Pd4Au7 (P-1) by r2SCAN meta-GGA -> states at the Fermi level per eV per atom of its element (Pd 4d) 0.34, states at the Fermi level per eV per atom of its element (Au 5d) 0.082
Ta4CS5 (C2/m) by r2SCAN meta-GGA -> states at the Fermi level per eV per atom of its element (Ta 5d) 0.29, states at the Fermi level per eV per atom of its element (C 2p) 0.025, states at the Fermi level per eV per atom of its element (S 3p) 0.061
SrNiSn (C2/m) by r2SCAN meta-GGA -> states at the Fermi level per eV per atom of its element (Sr 4d) 0.40, states at the Fermi level per eV per atom of its element (Ni 3d) 0.64, states at the Fermi level per eV per atom of its element (Sn 5s) 0.044, states at the Fermi level per eV per atom of its element (Sn 5p) 0.53
Mo4InAlC2 (P-6m2) by r2SCAN meta-GGA -> states at the Fermi level per eV per atom of its element (Mo 4d) 0.85, states at the Fermi level per eV per atom of its element (In 5s) 0.14, states at the Fermi level per eV per atom of its element (In 5p) 0.16, states at the Fermi level per eV per atom of its element (Al 3p) 0.14, states at the Fermi level per eV per atom of its element (C 2p) 0.12
Nb8N (P42/mnm) by r2SCAN meta-GGA -> states at the Fermi level per eV per atom of its element (Nb 4d) 0.80, states at the Fermi level per eV per atom of its element (N 2p) 0.065
TiPd5In2 (I4/mmm) by r2SCAN meta-GGA -> states at the Fermi level per eV per atom of its element (Ti 3d) 0.51, states at the Fermi level per eV per atom of its element (Pd 4d) 0.13, states at the Fermi level per eV per atom of its element (In 5s) 0.031, states at the Fermi level per eV per atom of its element (In 5p) 0.27
TiTa6Rh (Amm2) by r2SCAN meta-GGA -> states at the Fermi level per eV per atom of its element (Ti 3d) 1.17, states at the Fermi level per eV per atom of its element (Ta 5d) 0.76, states at the Fermi level per eV per atom of its element (Rh 4d) 0.23
TiPd8Sn2 (C2/m) by r2SCAN meta-GGA -> states at the Fermi level per eV per atom of its element (Ti 3d) 1.08, states at the Fermi level per eV per atom of its element (Pd 4d) 0.24, states at the Fermi level per eV per atom of its element (Sn 5s) 0.11, states at the Fermi level per eV per atom of its element (Sn 5p) 0.44